We ran PBE0 on silicon replacing lanthanum in A-La<sub>2</sub>O<sub>3</sub> and found that its metastable transition level above valence band (+1/0) is 5.15 eV and its metastable transition level above valence band (0/-1) is 4.94 eV.
When amorphous Ta59Al18Zr18Si5 oxide is calculated with r2SCAN+rVV10 (remark: a learned potential made the glass), the harmonic heat capacity (100 K) is 0.142 J/(g K), the harmonic heat capacity (150 K) is 0.214 J/(g K), the harmonic heat capacity (200 K) is 0.271 J/(g K), the harmonic heat capacity (250 K) is 0.315 J/(g K), the harmonic heat capacity (300 K) is 0.349 J/(g K) and the harmonic heat capacity (400 K) is 0.394 J/(g K).
When PdAg2Au3 (P21/m) is calculated with DFT-r2SCAN, the permittivity at 633 nm (ε1) is -9.1 and the permittivity at 633 nm (ε2) is 11.
We ran r2SCAN+rVV10 on CeBr<sub>2</sub>Cl<sub>2</sub> (P2/c, #13) and found that its energy above hull is 92 meV/atom, its cohesive energy is 3.95 eV/atom and its density is 3.74 g/cm³.